Simulation summary

rhombohedral Sc2N in #166 / r²SCAN / net magnetisation: 0.00 μB per formula unit
rhombohedral Rh4Ni in #166 / GGA-PBEsol / total magnetic moment: 0.70 μB/formula unit